Ca5Ge2N6 in C2/c, n-type carriers
functional: HSE06+SOC
thermoelectric power (TEP) at 600 K with doping of 1e+18 per cubic centimetre: -435 uV/K
thermoelectric power (TEP) at 600 K with doping of 1e+19 per cubic centimetre: -242 uV/K
thermoelectric power (TEP) at 600 K with doping of 1e+20 per cubic centimetre: -88 uV/K

Rh6Zn5Ge in Cmmm
functional: r²SCAN
Drude plasma frequency: 5.89 eV
√⟨v_F²⟩: 7.22 ×10⁵ m/s
ρ·λ: 10.7 ×10⁻¹⁶ Ω m²
lowest Drude plasma frequency: 5.63 eV
ωp,max: 6.17 eV
best-axis ρλ: 10.0 ×10⁻¹⁶ Ω m²

Zr2W4Zn3C3 in C2/c
functional: r²SCAN
electron occupation of the 4d subshell per zirconium atom: 3.1
normalized first moment of the occupied Zr 4d projected density of states about EF: -2.85 eV
electron occupation of the 5d subshell per tungsten atom: 5.0
normalized first moment of the occupied W 5d projected density of states about EF: -3.69 eV
electron occupation of the 3d subshell per zinc atom: 9.9
normalized first moment of the occupied Zn 3d projected density of states about EF: -7.37 eV

BaLa2CoS5 in I4/mcm, (101) surface, ending in half a plane of S over La, from the bulk band edges
functional: r²SCAN
E_vac − E_CBM: 4.33 eV

TaVPd4 in Pmmm
functional: r²SCAN
electron occupation of the 5d subshell per tantalum atom: 3.8
normalized first moment of the occupied Ta 5d projected density of states about EF: -2.83 eV
electron occupation of the 3d subshell per vanadium atom: 3.7
normalized first moment of the occupied V 3d projected density of states about EF: -1.62 eV
electron occupation of the 4d subshell per palladium atom: 9.2
normalized first moment of the occupied Pd 4d projected density of states about EF: -3.43 eV

Y2CuHfO6 in P21/c
functional: r²SCAN
density ρ: 7.06 g/cm^3
energy above the convex hull of competing phases: 48 meV per atom
atomization energy per atom: 6.76 eV/atom

Cu2MnTiS4 in I-42m
functional: r2SCAN and HSE06
highest polar longitudinal optical phonon frequency: 447 cm⁻¹

Zn2CrS4 in I-42m
functional: rev-vdW-DF2
hole effective mass mh* harmonically averaged over directions: 1.328 mₑ
maximum site-projected spin moment: 1.912 μ_B

VPtSi in Pnma
functional: r²SCAN
band-gap shift per unit pressure: -4.1 meV/GPa
calculated V(dE_g/dV): 0.74 eV
calculated logarithmic volume derivative of the minimum direct bandgap: -1.24 eV
fractional change in magnetic moment per fractional change in volume: 1.31
bulk modulus under hydrostatic loading: 181 GPa

C14H15NO4 in C2/c
functional: r2SCAN+SOC
r2SCAN Eg w/ SOC: 3.63 eV

USc2C3 in Immm
functional: r²SCAN
shortest U–C bond length: 2.33 Å
shortest Sc–C bond length: 2.37 Å

RbCrP2Se6S in C2
functional: r2SCAN+rVV10
electron effective mass: 2.10 mₑ

ordered Ga0.5Al0.5As0.25Sb0.75(010) in Cm, film thickness 4.3 Å
functional: rMS-RPBEl
E_vac − E_CBM: 3.54 eV

dimagnesium silicate in P-3m1
functional: r²SCAN
root mean square atomic displacement (Mg, ∥ c, 298 K): 0.071 Å
root mean square atomic displacement (Mg, ⊥ c, 298 K): 0.078 Å
root mean square atomic displacement (Si, ∥ c, 298 K): 0.051 Å
root mean square atomic displacement (Si, ⊥ c, 298 K): 0.064 Å
root mean square atomic displacement (O, ∥ c, 298 K): 0.065 Å
root mean square atomic displacement (O, ⊥ c, 298 K): 0.073 Å

Tl2PdCr2S6 in C2/m
functional: r2SCAN shifted to the HSE06 gap
calculated blueshift of the absorption onset from the bandgap: 0.19 eV
threshold energy for direct absorption of 10 per micrometer: 1.38 eV
α_dir(589 nm): 29 per μm
photovoltaic efficiency limit of a 0.5 μm film from direct optical transitions: 24.8 %

Y2AgAuO4 in P-6m2, at 600 K
functional: r²SCAN
median MFP of heat-carrying phonons: 19 nm
median group velocity of heat-carrying phonons: 2.8 km/s
median phonon scattering time for heat-carrying modes: 8.0 ps

Cr3Ni5 in Cmmm
functional: r²SCAN
magnetic moment: 0.55 μB per atom

Ti3Te2 in I4/mmm
functional: r2SCAN+rVV10
volume-specific absorption cross-section σ_abs/V of a small sphere in H₂O (400–700 nm): 12 μm²/μm³
volume-specific absorption cross-section σ_abs/V of a small sphere in H₂O (700–1350 nm): 4.9 μm²/μm³

NaCd2InTe4 in I-42m
functional: r2SCAN+rVV10 shifted to the HSE06 gap
refractive index for 589 nm light polarised normal to the c axis: 2.96
n (E ∥ c, λ = 589 nm): 2.95

SbTe in P-3m1
functional: r2SCAN+rVV10
rate of change of the top mode's frequency with pressure: -0.7 cm-1/GPa
γi of the highest-frequency mode: -0.12
minimum mode Grüneisen parameter for frequencies at or above 50 cm-1: -0.12
B0: 29 GPa

yttrium selenide fluoride in C2/m
functional: GGA-PBEsol
static dielectric constant κ: 16.6

Rb2Cd2PdBr8 in C2/m
functional: r2SCAN+rVV10
principal EFG component Vzz at the Rb site: -2.22 ×10²¹ V/m²
asymmetry parameter of the electric field gradient at Rb: 0.07
magnitude of e²qQ/h at the Rb site: 7.18 MHz
highest-frequency Rb NQR line: 3.59 MHz
principal EFG component Vzz at the Cd site: -15.6 ×10²¹ V/m²
asymmetry parameter of the electric field gradient at Cd: 0.82

Mg4Pt2InSi in P-6m2
functional: r²SCAN
electron occupation of the 5d subshell per platinum atom: 9.2
normalized first moment of the occupied Pt 5d projected density of states about EF: -3.97 eV
electron occupation of the 5s subshell per indium atom: 1.4
normalized first moment of the occupied In 5s projected density of states about EF: -6.28 eV
electron occupation of the 5p subshell per indium atom: 3.0
normalized first moment of the occupied In 5p projected density of states about EF: -3.17 eV

BaMoO3(111) deposited on AlAsO4(0001)
functional: r2SCAN+rVV10
remark: this method failed a lab check: work of separation
work of interfacial separation: 2.45 J/m^2